With r2SCAN meta-GGA, we obtain for Al$_4$GaN$_5$ (space group Imm2, no. 44) a cell volume V of 212.2 Å³, a number of formula units Z of 2 and a volume per atom of 10.61 Å³.
With PET-OMat-S (machine-learned potential), we obtain for Sb$_3$InO$_4$Se$_2$ (space group Amm2, no. 38) a cell volume V (20 atoms) of 346.6 Å³ and a volume per atom of 17.33 Å³.